r²SCAN run on Mg₁₇Ga₁₂ (I4̄3m) finished: Fermi-level DOS projected onto Ga 4s orbitals (per eV per Ga atom) = 0.10, Fermi-level DOS projected onto Ga 4p orbitals (per eV per Ga atom) = 0.30
r2SCAN+rVV10 run on Bi₄AuTe₇ (P3̄m1) finished: Fermi-level DOS projected onto Bi 6s orbitals (per eV per Bi atom) = 0.10, Fermi-level DOS projected onto Bi 6p orbitals (per eV per Bi atom) = 0.13, Fermi-level DOS projected onto Au 5d orbitals (per eV per Au atom) = 0.74, Fermi-level DOS projected onto Te 5s orbitals (per eV per Te atom) = 0.014, Fermi-level DOS projected onto Te 5p orbitals (per eV per Te atom) = 0.74
r2SCAN+rVV10 run on InAsTe₃ (P2₁/m) finished: Fermi-level DOS projected onto In 5s orbitals (per eV per In atom) = 0.001, Fermi-level DOS projected onto In 5p orbitals (per eV per In atom) = 0.001, Fermi-level DOS projected onto As 4s orbitals (per eV per As atom) = 0.008, Fermi-level DOS projected onto As 4p orbitals (per eV per As atom) = 0.005, Fermi-level DOS projected onto Te 5s orbitals (per eV per Te atom) = 0.00, Fermi-level DOS projected onto Te 5p orbitals (per eV per Te atom) = 0.034
r2SCAN+U+rVV10 run on KAgCrBr6 (P312) finished: Fermi-level DOS projected onto Ag 4d orbitals (per eV per Ag atom) = 1.86, Fermi-level DOS projected onto Cr 3d orbitals (per eV per Cr atom) = 0.12, Fermi-level DOS projected onto Br 4p orbitals (per eV per Br atom) = 0.87
r²SCAN run on Sr8RhAu2In (P2/m) finished: Fermi-level DOS projected onto Sr 4d orbitals (per eV per Sr atom) = 0.53, Fermi-level DOS projected onto Rh 4d orbitals (per eV per Rh atom) = 0.17, Fermi-level DOS projected onto Au 5d orbitals (per eV per Au atom) = 0.016, Fermi-level DOS projected onto In 5s orbitals (per eV per In atom) = 0.062, Fermi-level DOS projected onto In 5p orbitals (per eV per In atom) = 1.22
r2SCAN+U run on SrNi3Pd4O12 (Im-3) finished: Fermi-level DOS projected onto Sr 4d orbitals (per eV per Sr atom) = 0.023, Fermi-level DOS projected onto Ni 3d orbitals (per eV per Ni atom) = 0.35, Fermi-level DOS projected onto Pd 4d orbitals (per eV per Pd atom) = 0.29, Fermi-level DOS projected onto O 2p orbitals (per eV per O atom) = 0.26
r²SCAN run on PdPtZn (Cm) finished: Fermi-level DOS projected onto Pd 4d orbitals (per eV per Pd atom) = 0.37, Fermi-level DOS projected onto Pt 5d orbitals (per eV per Pt atom) = 0.46, Fermi-level DOS projected onto Zn 3d orbitals (per eV per Zn atom) = 0.008
r²SCAN run on Mn4Co8GeSi3 (R-3m) finished: Fermi-level DOS projected onto Mn 3d orbitals (per eV per Mn atom) = 0.32, Fermi-level DOS projected onto Co 3d orbitals (per eV per Co atom) = 0.25, Fermi-level DOS projected onto Ge 4s orbitals (per eV per Ge atom) = 0.021, Fermi-level DOS projected onto Ge 4p orbitals (per eV per Ge atom) = 0.15, Fermi-level DOS projected onto Si 3p orbitals (per eV per Si atom) = 0.15
r²SCAN run on LaInGe₂ (P4/mmm) finished: Fermi-level DOS projected onto La 5d orbitals (per eV per La atom) = 0.32, Fermi-level DOS projected onto La 4f orbitals (per eV per La atom) = 0.16, Fermi-level DOS projected onto In 5s orbitals (per eV per In atom) = 0.077, Fermi-level DOS projected onto In 5p orbitals (per eV per In atom) = 0.21, Fermi-level DOS projected onto Ge 4s orbitals (per eV per Ge atom) = 0.052, Fermi-level DOS projected onto Ge 4p orbitals (per eV per Ge atom) = 0.43
r²SCAN run on V6W5Ge (Immm) finished: Fermi-level DOS projected onto V 3d orbitals (per eV per V atom) = 0.69, Fermi-level DOS projected onto W 5d orbitals (per eV per W atom) = 0.36, Fermi-level DOS projected onto Ge 4s orbitals (per eV per Ge atom) = 0.036, Fermi-level DOS projected onto Ge 4p orbitals (per eV per Ge atom) = 0.23
r2SCAN+rVV10 run on K2Pa2USe6 (C2/m) finished: Fermi-level DOS projected onto Pa 6d orbitals (per eV per Pa atom) = 0.28, Fermi-level DOS projected onto Pa 5f orbitals (per eV per Pa atom) = 0.74, Fermi-level DOS projected onto U 6d orbitals (per eV per U atom) = 0.14, Fermi-level DOS projected onto U 5f orbitals (per eV per U atom) = 0.10, Fermi-level DOS projected onto Se 4p orbitals (per eV per Se atom) = 0.021
r2SCAN+U run on Sr2CuRuO6 (I4/m) finished: Fermi-level DOS projected onto Sr 4d orbitals (per eV per Sr atom) = 0.071, Fermi-level DOS projected onto Cu 3d orbitals (per eV per Cu atom) = 0.10, Fermi-level DOS projected onto Ru 4d orbitals (per eV per Ru atom) = 1.72, Fermi-level DOS projected onto O 2p orbitals (per eV per O atom) = 0.44
r2SCAN+rVV10 run on Y₃SbAs₂ (P3̄m1) finished: Fermi-level DOS projected onto Y 4d orbitals (per eV per Y atom) = 0.13, Fermi-level DOS projected onto Sb 5s orbitals (per eV per Sb atom) = 0.00, Fermi-level DOS projected onto Sb 5p orbitals (per eV per Sb atom) = 0.16, Fermi-level DOS projected onto As 4s orbitals (per eV per As atom) = 0.00, Fermi-level DOS projected onto As 4p orbitals (per eV per As atom) = 0.064
r²SCAN run on Y₂Ni₅Cu₅ (Pmmm) finished: Fermi-level DOS projected onto Y 4d orbitals (per eV per Y atom) = 0.46, Fermi-level DOS projected onto Ni 3d orbitals (per eV per Ni atom) = 0.72, Fermi-level DOS projected onto Cu 3d orbitals (per eV per Cu atom) = 0.11
r²SCAN run on Nb₃Sb₂S₆ (P6₃/mcm) finished: Fermi-level DOS projected onto Nb 4d orbitals (per eV per Nb atom) = 0.91, Fermi-level DOS projected onto Sb 5s orbitals (per eV per Sb atom) = 0.046, Fermi-level DOS projected onto Sb 5p orbitals (per eV per Sb atom) = 0.28, Fermi-level DOS projected onto S 3p orbitals (per eV per S atom) = 0.11
r²SCAN run on Ti₂Ta₈Ru (C2/m) finished: Fermi-level DOS projected onto Ti 3d orbitals (per eV per Ti atom) = 1.56, Fermi-level DOS projected onto Ta 5d orbitals (per eV per Ta atom) = 0.94, Fermi-level DOS projected onto Ru 4d orbitals (per eV per Ru atom) = 0.29
r²SCAN run on La₂Zn₄InGa₃ (P4̄m2) finished: Fermi-level DOS projected onto La 5d orbitals (per eV per La atom) = 0.51, Fermi-level DOS projected onto La 4f orbitals (per eV per La atom) = 0.086, Fermi-level DOS projected onto Zn 3d orbitals (per eV per Zn atom) = 0.011, Fermi-level DOS projected onto In 5s orbitals (per eV per In atom) = 0.038, Fermi-level DOS projected onto In 5p orbitals (per eV per In atom) = 0.25, Fermi-level DOS projected onto Ga 4s orbitals (per eV per Ga atom) = 0.027
r2SCAN+rVV10 run on WMoTeSeS2 (P3m1) finished: Fermi-level DOS projected onto W 5d orbitals (per eV per W atom) = 0.036, Fermi-level DOS projected onto Mo 4d orbitals (per eV per Mo atom) = 0.10, Fermi-level DOS projected onto Te 5s orbitals (per eV per Te atom) = 0.00, Fermi-level DOS projected onto Te 5p orbitals (per eV per Te atom) = 0.20, Fermi-level DOS projected onto Se 4p orbitals (per eV per Se atom) = 0.00, Fermi-level DOS projected onto S 3p orbitals (per eV per S atom) = 0.007
r²SCAN run on GdMn₂Ge₂ (I4/mmm) finished: Fermi-level DOS projected onto Gd 5d orbitals (per eV per Gd atom) = 0.66, Fermi-level DOS projected onto Gd 4f orbitals (per eV per Gd atom) = 0.035, Fermi-level DOS projected onto Mn 3d orbitals (per eV per Mn atom) = 0.60, Fermi-level DOS projected onto Ge 4s orbitals (per eV per Ge atom) = 0.028, Fermi-level DOS projected onto Ge 4p orbitals (per eV per Ge atom) = 0.21
r²SCAN run on CrRhAl₅ (P4/mmm) finished: Fermi-level DOS projected onto Cr 3d orbitals (per eV per Cr atom) = 0.72, Fermi-level DOS projected onto Rh 4d orbitals (per eV per Rh atom) = 0.35, Fermi-level DOS projected onto Al 3p orbitals (per eV per Al atom) = 0.20
r²SCAN run on HfNi₁₅Zn₄ (P4/mmm) finished: Fermi-level DOS projected onto Hf 5d orbitals (per eV per Hf atom) = 0.25, Fermi-level DOS projected onto Ni 3d orbitals (per eV per Ni atom) = 0.64, Fermi-level DOS projected onto Zn 3d orbitals (per eV per Zn atom) = 0.020
r²SCAN run on BaCuSi₃ (I4mm) finished: Fermi-level DOS projected onto Ba 5d orbitals (per eV per Ba atom) = 0.11, Fermi-level DOS projected onto Cu 3d orbitals (per eV per Cu atom) = 0.050, Fermi-level DOS projected onto Si 3p orbitals (per eV per Si atom) = 0.20
r2SCAN+rVV10 run on Ba₃AgBi₆Se₁₃ (P2₁/m) finished: Fermi-level DOS projected onto Ag 4d orbitals (per eV per Ag atom) = 0.60, Fermi-level DOS projected onto Ba 5d orbitals (per eV per Ba atom) = 0.072, Fermi-level DOS projected onto Bi 6s orbitals (per eV per Bi atom) = 0.029, Fermi-level DOS projected onto Bi 6p orbitals (per eV per Bi atom) = 0.020, Fermi-level DOS projected onto Se 4p orbitals (per eV per Se atom) = 0.30
r²SCAN run on Cu₂PdAl (F4̄3m) finished: Fermi-level DOS projected onto Cu 3d orbitals (per eV per Cu atom) = 0.10, Fermi-level DOS projected onto Pd 4d orbitals (per eV per Pd atom) = 0.21, Fermi-level DOS projected onto Al 3p orbitals (per eV per Al atom) = 0.45